According to SevenNet-0 (machine-learned potential), YTaN2O [#46] has a unit-cell volume of 252.6 Å³ and a number of atoms in the cell of 20.
According to r2SCAN, CoZnB [#11] has a unit-cell volume of 778.4 Å³ and a number of atoms in the cell of 78.
At the r²SCAN+rVV10 level, Cs3GaTe3 [#12] shows a unit-cell volume (28 atoms) of 1287 Å³ and a volume per atom of 45.96 Å³.
At the HSEsol level, Bi24HfGeO40 [#195] shows a unit-cell volume (66 atoms) of 1034 Å³.